First-principles data

- GaSeI (I4$_{1}$/a), gallium-site zinc: r2SCAN+rVV10, against HSE06's band edges defect's acceptor level, above the valence-band top 0.89 eV, defect's deepest level, from the nearer band edge 0.89 eV, peak of the defect's emission 1.34 eV, defect's classical barrier to capture 0.65 eV
- MnFeAl$_{4}$(001) surface (P4/mmm), outermost layer Al, subsurface Fe and, on the other side, outermost layer Al, subsurface Mn: r²SCAN mean surface energy 1.50 J/m², mean tensile surface stress averaged over directions 3.0 N/m
- Cs$_{2}$SrPuO$_{4}$ (P2/m): r2SCAN+U mean Bader charge (Cs) 0.79 e, mean Bader charge (Sr) 1.57 e, mean Bader charge (Pu) 2.34 e, mean Bader charge (O) -1.37 e
- Ba2RhPdSn4 (Amm2): r²SCAN volume 27 Å³ per atom
- spinel zinc indate (Fd$\bar{3}$m): r²SCAN highest polar longitudinal frequency 578 cm-1
- orthorhombic PdGe (011) on rhombohedral RbDyO$_{2}$ (0001): r2SCAN+rVV10 (remark: this method failed a lab check: work of separation) work of separation 0.52 J/m²
- LiBaZr$_{2}$F$_{11}$ (I4/m): r2SCAN + SOC valence spin splitting 0.00 meV, valence spin splitting coefficient α 0.00 eV Å, conduction spin splitting 0.00 meV, conduction spin splitting coefficient α 0.00 eV Å
- RhBiSb (P21/c): r²SCAN states at the Fermi level 0.13 per eV per atom